Laboratory data

AlP (F-43m, Z = 4, 300 K) | measured | unit cell volume 163 Å³